{"compound": "La2GeS5", "space_group": "P2_1/c", "method": "DFT (r2SCAN)", "mean longitudinal polar phonon [meV]": 31}
{"compound": "thorium diselenide (ThSe2)", "space_group": "Pnma", "method": "r2SCAN+rVV10 and r2SCAN", "mean longitudinal polar phonon [meV]": 22}